Computed values

ZrBeB (space group P63/mmc)
functional: DFT (r2SCAN)
line resistivity at 8 nm linewidth and 300 K (square cross-section, r2SCAN): 24.5 uOhm cm

Nb₃SiC₃ (space group P6₃/mmc, #194)
functional: DFT (r2SCAN)
line resistivity at 8 nm linewidth and 300 K (square cross-section, r2SCAN): 65.3 uOhm cm